CdGaON (Pca21, no. 29), gallium on the cadmium site, in equilibrium with the host's decomposition products by r2SCAN with HSE06 band edges → formation energy (charge +1, Fermi level at VBM) -1.71 eV, formation energy (charge 0, Fermi level at VBM) -0.07 eV